Calculated properties

* (110) Pd8Si2S surface [C2/m], 7.6 Å thick film: HSE06 (remark: doubtful: the cells may differ in a second way, such as a distortion that only some of them made, so their differences needn't come from the stated change) work function Φ 5.00 eV
* Fe3Pt2Pd, (101)-oriented slab, ~10 Å thick ({301} of the parent tetragonal lattice): PBEsol magnetization M 1.67 μB per atom